Calculated properties

In experiments on FNa (Fm-3m), the refractive index is 1.327 (villiaumite, at 589 nm). At the B3LYP level, rocksalt FNa (remark: of the electrons alone, at long wavelengths) shows a refractive index of 1.33 and a birefringence of 0.000.

In experiments on AlHLiO5P (P-1), the refractive index is 1.648 (at 589 nm, greatest principal value). According to r2SCAN+D3, AlHLiO5P (P-1) (remark: of the electrons alone, at long wavelengths) has a refractive index of 1.63 and a birefringence of 0.0289.

According to r2SCAN, of the electrons alone, at long wavelengths, Ba2HfReN5 (Pnma) has a refractive index of 2.626 and a birefringence of 0.082.

In the lab, TiO2 (P42/mnm) shows a refractive index of 2.584 (rutile, at 618 nm) and a size of the birefringence of 0.279 (rutile, single crystal, at 650 nm). At the DFT-HSE06 level, rutile TiO2 (P42/mnm) (remark: of the electrons alone, at long wavelengths) shows a refractive index of 2.45 and a birefringence of 0.215.

At the r2SCAN, of the electrons alone, at long wavelengths level, AsBa3P2 (P-62m) shows a refractive index of 2.672 and a birefringence of 0.391.

Experiment gives SeSn (Pnma) a refractive index of 3.8 (at 589 nm). At the DFT-r2SCAN level, α-SeSn (crystal structure from r2SCAN with D4 dispersion) (remark: of the electrons alone, at long wavelengths) shows a refractive index of 3.69 and a birefringence of 0.194.

According to PBE+D3, 3R-AlCuO2 (remark: of the electrons alone, at long wavelengths) has a refractive index of 2.38 and a birefringence of 0.343.

As measured, BaSe (Fm-3m) has a refractive index of 2.26 (at 589 nm). At the r2SCAN+rVV10 with independent particles and HSE06's gap, at 589 nm level, NaCl-type BaSe (structure relaxed with r2SCAN+rVV10) shows a refractive index of 2.31 and a birefringence of 0.000.

When N2O6Sr (Pa-3) is measured, the refractive index is 1.5878 (cubic, at 589 nm). According to HSEsol, N2O6Sr (Pa-3) (remark: of the electrons alone, at long wavelengths) has a refractive index of 1.56 and a birefringence of 0.000.

When MgO3Ti (R-3) is measured, the refractive index is 2.19 (geikielite (hexagonal), mean index). According to r2SCAN with independent particles and HSE06's gap, at 589 nm, ilmenite-type MgO3Ti (structure relaxed at the r²SCAN level) has a refractive index of 2.10 and a birefringence of 0.185.